Computed values

## actinium chloride (AcCl$_{3}$) (P6$_{3}$/m), Mg$_\text{Ac}$
HSE06 hybrid DFT results
transition level ε(+1/-1) measured from the VBM: 1.32 eV
transition level ε(+1/-1) measured down from the CBM: 5.06 eV